Computed values

* orthorhombic W3Ta3B2P2 (Amm2): PBE unit cell volume (Z = 2) 268.3 Å³, volume per atom 13.42 Å³
* orthorhombic InSb (Cmcm): SevenNet-0 (machine-learned potential) (remark: doubtful) unit cell volume (Z = 12) 720.1 Å³
* monoclinic LiRh3Ni2O8 (Cm): PBE+U unit cell volume (Z = 2) 308.8 Å³
* scheelite-type SrMoO4 (I4_1/a): r2SCAN+D3(BJ)-ATM unit cell volume (Z = 4) 347.5 Å³
* Hg2P2Se6 (C2/c): HSE06+D3 unit cell volume 976.8 Å³, number of formula units Z 4
* orthorhombic CoPtNi2Si5 (Imm2): PBEsol unit cell volume 238.2 Å³, number of atoms in the cell 18
* orthorhombic ScHfIr2 (Cmmm): mBEEF unit cell volume 132.8 Å³, number of formula units Z 2
* Cu5O2(SeO3)2Cl2 (P-1): r2SCAN+rVV10 unit cell volume 233.9 Å³, number of atoms in the cell 17, volume per atom 13.76 Å³
* tetragonal Hf3Fe2Ni (P4/mmm): r2SCAN unit cell volume 92.47 Å³, number of atoms in the cell 6
* orthorhombic CdAl4Sb4S (Imm2): r2SCAN unit cell volume (20 atoms) 568.2 Å³
* tetragonal Be3In2O4 (I-42m): r2SCAN unit cell volume (Z = 4) 453.2 Å³, volume per atom 12.59 Å³
* monoclinic ordered InTe0.5Se0.5 (C2/m): rev-vdW-DF2 unit cell volume 946.2 Å³, number of atoms in the cell 32
* B1 SiC: MS-B86bl unit cell volume 66.05 Å³, number of atoms in the cell 8
* rhombohedral Ca3Pt2 (R-3): r2SCAN unit cell volume (hexagonal axes, 45 atoms) 1125 Å³
* orthorhombic MnCd3O4 (Pmmm): HSE06 (remark: not the ground state) unit cell volume 100.3 Å³, number of formula units Z 1
* tetragonal Rh4NiPtAl6 (I4/mmm): SevenNet-0 (machine-learned potential) unit cell volume 325.6 Å³, number of atoms in the cell 24